Calculated properties

Within DFT (PBE), tetragonal barium titanium tantalum oxide (Ba2TiTaO6) in P4/mmm is found to have a conventional cell volume of 135.0 Å³ and a number of atoms in the cell of 10.
monoclinic Rb2MnP4O12 in P21/c was studied in r²SCAN+U, where its conventional cell volume equals 1133 Å³ and its number of formula units Z equals 4.
tetragonal SnNiPF in P4/mmm was studied in DFT-LDA, where its conventional cell volume equals 63.58 Å³ and its number of atoms in the cell equals 4.
Within r²SCAN+U, orthorhombic Cu4SiO6 in C222 is found to have a conventional cell volume of 240.9 Å³, a number of formula units Z of 2 and a volume per atom of 10.95 Å³.
trigonal Ga3Te2S in P-3m1 was studied in SevenNet-l3i5 (machine-learned potential), where its conventional cell volume equals 143.3 Å³ and its number of formula units Z equals 1.
Within SOGGA, tetragonal LaNiAl3 intermetallic in I4mm is found to have a conventional cell volume of 187.4 Å³, a number of atoms in the cell of 10 and a volume per atom of 18.74 Å³.
Within MS-PBEl, orthorhombic WZnAl2 intermetallic in Pmm2 is found to have a conventional cell volume (Z = 1) of 60.53 Å³ and a volume per atom of 15.13 Å³.
Cs2PdH4 in I4/mmm was studied in HSE06 hybrid DFT, where its conventional cell volume (14 atoms) equals 352.7 Å³ and its volume per atom equals 25.19 Å³.
Within PET-OMAD-S (machine-learned potential), trigonal lanthanum lutetium aluminum oxide (LaLuAl2O6) in P-3m1 (remark: doubtful: it relaxed to a cell whose proportions differ from the given one's by over 8%) is found to have a conventional cell volume of 123.0 Å³ and a number of atoms in the cell of 10.
orthorhombic Ag3InSn2 intermetallic in Cmcm was studied in r2SCAN meta-GGA, where its conventional cell volume equals 536.8 Å³ and its number of formula units Z equals 4.
Within DFT (PBE), rock-salt tin telluride in Fm-3m is found to have a conventional cell volume of 265.4 Å³ and a number of formula units Z of 4.
hexagonal samarium nickel germanide (SmNi3Ge2) in P6/mmm was studied in DFT (PBE), where its conventional cell volume equals 92.94 Å³ and its number of formula units Z equals 1.